| crystal | space group | theory | remark | result |
|---|---|---|---|---|
| GeSn2C2 | R3m | vdW-DF | - | cell volume V (hexagonal axes, Z = 6) 580.4 Å³ |
| NaPdFeF6 | P42nm | PBE+U | - | cell volume V (18 atoms) 246.1 Å³ |
| MgHfP2 | R-3m | HSE06 | - | cell volume V (hexagonal axes, 12 atoms) 224.4 Å³ |
| TiCoAgAl | P4mm | PET-OMat-S (machine-learned potential) | - | cell volume V 58.55 Å³; number of formula units Z 1 |
| EuPdIn | P-62m | r²SCAN | - | cell volume V (9 atoms) 212.0 Å³ |
| alpha-K2Hg3Ge2S8 | - | r²SCAN+rVV10 | - | cell volume V (Z = 4) 1528 Å³ |
| Cs2NaTlF6 | Fm-3m | r²SCAN | - | cell volume V (Z = 4) 727.2 Å³; volume per atom 18.18 Å³ |
| SrCaSi | P4/nmm | PBEsol | - | cell volume V (6 atoms) 181.2 Å³; volume per atom 30.21 Å³ |
| EuSn2 | P-3m1 | HSE06 | doubtful: it relaxed to a cell whose proportions differ from the given one's by over 8% | cell volume V 96.21 Å³; number of formula units Z 1 |
| PtAg4 | I4/m | PBEsol | - | cell volume V (Z = 2) 162.2 Å³; volume per atom 16.22 Å³ |
| niobium monophosphide | P-6m2 | AM05 | - | cell volume V (2 atoms) 30.99 Å³ |
| TiVAs | P4/nmm | r²SCAN | - | cell volume V (6 atoms) 95.77 Å³ |
| YCoNiB2 | I-4m2 | HSE06 | - | cell volume V 115.9 Å³; number of formula units Z 2 |
| Cu10W8O29 | C2/m | HSE06 | - | cell volume V 1275 Å³; number of atoms in the cell 94 |
| yttrium scandium gallium garnet | Ia-3d | r²SCAN | - | cell volume V 1944 Å³; number of formula units Z 8 |
| elemental sulfur | C2/m | PBE | - | cell volume V 122.0 Å³; number of atoms in the cell 6 |
| Nb3IrNi2 | P4/mmm | SOGGA | - | cell volume V (Z = 1) 85.92 Å³; volume per atom 14.32 Å³ |
| Cu2O | Pn-3m | PBEsol | - | cell volume V (6 atoms) 76.70 Å³; volume per atom 12.78 Å³ |
| Ta3Sc2S6 | R32 | HSE06 | - | cell volume V (hexagonal axes) 570.5 Å³; number of atoms in the cell 33 |
| PbGe7 | P-4m2 | HSE06 | - | cell volume V (Z = 1) 199.7 Å³ |
| MgAl7P7Te | Pmc21 | r²SCAN | - | cell volume V 699.5 Å³; number of formula units Z 2 |
| Y2Pt4CuAs3 | P-4m2 | r²SCAN | - | cell volume V (Z = 1) 183.1 Å³ |
| Cd2Al2Se3Te2 | P-3m1 | rev-vdW-DF2 | - | cell volume V (9 atoms) 247.8 Å³; volume per atom 27.53 Å³ |
| K16ZrSi7Se8S16 | Cm | r²SCAN+rVV10 | - | cell volume V 2720 Å³; number of formula units Z 2 |
| Mg5P2Te2 | P4_2/nmc | r²SCAN+rVV10 | - | cell volume V (Z = 2) 481.5 Å³ |
| double perovskite Ba2ScNbO6 | - | HSE06 | - | cell volume V 554.0 Å³; number of formula units Z 4; volume per atom 13.85 Å³ |
| Li4CaMg4 | I4/mmm | r²SCAN | - | cell volume V 417.8 Å³; number of formula units Z 2; volume per atom 23.21 Å³ |
| NbTa2CN2 | P-6m2 | r²SCAN | - | cell volume V (6 atoms) 66.70 Å³; volume per atom 11.12 Å³ |
| KBa2Nb3O9 | P-3m1 | MACE-MPA-0 (machine-learned potential) | - | cell volume V (15 atoms) 210.0 Å³ |
| InGaS2 | C2/m | MACE-MPA-0+D3(BJ) (machine-learned potential) | - | cell volume V (16 atoms) 396.1 Å³ |
| AgAu4 | I4/m | r²SCAN | - | cell volume V 174.8 Å³; number of atoms in the cell 10 |
| TiNiSb | F-43m | LDA | - | cell volume V (12 atoms) 196.8 Å³ |